Computed values

- LiAlTe2 in P41212: r2SCAN meta-GGA M_tot per f.u. 0.00 Bohr magnetons
- TlMn4P3 in P4/mmm: r2SCAN meta-GGA M_tot per f.u. 0.00 Bohr magnetons
- Ga2PtIrY in P4/nmm: DFT (PBE) M_tot per f.u. 0.00 Bohr magnetons
- MgCd3Te4 in Amm2: r2SCAN meta-GGA M_tot per f.u. 0.00 Bohr magnetons